orthorhombic Ag3Sn
functional: r2SCAN
average linear TEC at T = 100 K: 21.0 ppm/°C
average linear TEC at T = 200 K: 24.0 ppm/°C
average linear TEC at T = 300 K: 24.0 ppm/°C
average linear TEC at T = 400 K: 24.0 ppm/°C
average linear TEC at T = 500 K: 24.0 ppm/°C
experiment: linear thermal expansion coefficient 21 10⁻⁶/K (298 to 333 K)